TaLiNa2Se4 (P-42m, no. 111) by r2SCAN+rVV10 => energy separation between the two highest valence bands 0.00 eV
C13H11ClO4 (P-1, no. 2) by r2SCAN+rVV10 => energy separation between the two highest valence bands 0.00 eV
W4NdNa5O16 (I4_1/a, no. 88) by r2SCAN => energy separation between the two highest valence bands 0.00 eV
CsRbN6 (I422, no. 97) by r2SCAN => energy separation between the two highest valence bands 0.05 eV
BiCs3Br6 (P4_2/m, no. 84) by r2SCAN+rVV10 => energy separation between the two highest valence bands 0.00 eV
RhRaNaF6 (P312, no. 149) by r2SCAN => energy separation between the two highest valence bands 0.00 eV
WRaN3 (C2/m, no. 12) by r2SCAN => energy separation between the two highest valence bands 0.28 eV
Li-exchanged natrolite (Li2Al2Si3O10·2H2O) by r2SCAN => energy separation between the two highest valence bands 0.00 eV
Bi2Ba3Te2S4 (R-3m, no. 166) by r2SCAN+rVV10 => energy separation between the two highest valence bands 0.65 eV
Cd3SeS2 (Fdd2) by r2SCAN+rVV10 => energy separation between the two highest valence bands 0.00 eV
YCa2SbO6 (R-3, no. 148) by r2SCAN => energy separation between the two highest valence bands 0.13 eV
WLi2O4-I by r2SCAN => energy separation between the two highest valence bands 0.00 eV
Li2B2S7 (C2/c, no. 15) by r2SCAN => energy separation between the two highest valence bands 0.00 eV
Tb2BaO4 (Pnma, no. 62) by r2SCAN => energy separation between the two highest valence bands 0.00 eV
AlNaRb2As2 (Ibam, no. 72) by r2SCAN+rVV10 => energy separation between the two highest valence bands 0.19 eV
BaGeSe3 (P21/c) by r2SCAN+rVV10 => energy separation between the two highest valence bands 0.00 eV
SnAgCsBr6 (P312, no. 149) by r2SCAN+rVV10 => energy separation between the two highest valence bands 0.00 eV
Bi3SnK5 (P2_1/c, no. 14) by r2SCAN+rVV10 => energy separation between the two highest valence bands 0.00 eV
PaOTeI (R3m) by r2SCAN+rVV10 => energy separation between the two highest valence bands 0.00 eV
PrSbO4 (P2_1/c, no. 14) by r2SCAN => energy separation between the two highest valence bands 0.00 eV
K2AgCuCl4 (Imma) by r2SCAN+rVV10 => energy separation between the two highest valence bands 0.00 eV
ZnK3B5O10 (P2_1/c, no. 14) by r2SCAN => energy separation between the two highest valence bands 0.00 eV
NbAgRb2O4 (I-4, no. 82) by r2SCAN => energy separation between the two highest valence bands 0.73 eV
CdCaNa2Sb2 (Pmc2_1, no. 26) by r2SCAN+rVV10 => energy separation between the two highest valence bands 0.01 eV
WSrN3 (P1, no. 1) by r2SCAN => energy separation between the two highest valence bands 0.52 eV
Ga7InN8 (Cm, no. 8) by r2SCAN => energy separation between the two highest valence bands 0.00 eV
TaCs3F8 (P6_3mc, no. 186) by r2SCAN => energy separation between the two highest valence bands 0.06 eV
CuAl5Te8 (F-43m) by r2SCAN+rVV10 => energy separation between the two highest valence bands 0.12 eV
SnGeSiO6 (P312, no. 149) by r2SCAN => energy separation between the two highest valence bands 0.09 eV
CeAg3F7 (Cm) by r2SCAN => energy separation between the two highest valence bands 0.02 eV
W2Y2O9 (Pbcn, no. 60) by r2SCAN => energy separation between the two highest valence bands 0.00 eV
HgRb2TeS (P2_1/m, no. 11) by r2SCAN+rVV10 => energy separation between the two highest valence bands 0.07 eV